* tetragonal AgInGeSe4 in I-4, no. 82, hole carriers: HSE06+SOC thermoelectric power at 900 K and a carrier density of 1e+18 cm⁻³ 730 μV/K, thermoelectric power at 900 K and a carrier density of 1e+19 cm⁻³ 532 μV/K, thermoelectric power at 900 K and a carrier density of 1e+20 cm⁻³ 337 μV/K, thermoelectric power at 900 K and a carrier density of 1e+21 cm⁻³ 160 μV/K
* monoclinic Cs2NaAsO4 in P2_1/m, no. 11, n-type carriers: HSE06+SOC thermoelectric power at 900 K and a carrier density of 1e+18 cm⁻³ -519 μV/K, thermoelectric power at 900 K and a carrier density of 1e+19 cm⁻³ -323 μV/K, thermoelectric power at 900 K and a carrier density of 1e+20 cm⁻³ -144 μV/K
* monoclinic ZrMo2O8 in C2/c, no. 15, n-type carriers: r²SCAN+SOC thermoelectric power at 900 K and a carrier density of 1e+18 cm⁻³ -764 μV/K, thermoelectric power at 900 K and a carrier density of 1e+19 cm⁻³ -565 μV/K, thermoelectric power at 900 K and a carrier density of 1e+20 cm⁻³ -369 μV/K, thermoelectric power at 900 K and a carrier density of 1e+21 cm⁻³ -184 μV/K
* triclinic Y3AuO6 in P-1, no. 2, hole carriers: r²SCAN+SOC thermoelectric power at 900 K and a carrier density of 1e+18 cm⁻³ 788 μV/K, thermoelectric power at 900 K and a carrier density of 1e+19 cm⁻³ 590 μV/K, thermoelectric power at 900 K and a carrier density of 1e+20 cm⁻³ 392 μV/K, thermoelectric power at 900 K and a carrier density of 1e+21 cm⁻³ 198 μV/K